DFT results

With DFT-LDA, we obtain for Ca2HgF6 [Immm] a unit cell volume of 233.8 Å³, a number of formula units Z of 2 and a volume per atom of 12.99 Å³.
Calculations on SrTeO4 (strontium tellurate) [P2_1/c] with r2SCAN+rVV10 yield a unit cell volume of 360.5 Å³ and a number of formula units Z of 4.
Calculations on PtPdHf10 [C2/m] with TM yield a unit cell volume (Z = 2) of 485.4 Å³.
Calculations on GaLi3SiO5 [Pna2_1] with r2SCAN meta-GGA yield a unit cell volume (40 atoms) of 404.8 Å³ and a volume per atom of 10.12 Å³.